Simulation summary

TiFePt₂ (001) surface (I4/mmm), top layer TiFe, then 2 Pt and, on the other side, top layer 2 Pt, then TiFe
functional: r2SCAN meta-GGA
mean E_surf: 2.48 J m⁻²
isotropic part of the mean tensile surface stress: 1.4 N/m